DFT results

Br1 Cl2 Cs3 (Immm, No. 71); PBE; static k value 6.5
WN2 (P-6m2), -1% uniaxial strain along [1-100]; PBE; static k value 13.9
rhombohedral MoS2; HSE06+D3; static k value 12.2 [measured: MoS2 (2H, P63/mmc): static permittivity = 6.28 (single crystal, along c, 298 K, derived from single-oscillator fit, infrared reflectance)]
HfSn2SiO8 (Cmmm); PBEsol; static k value 21.5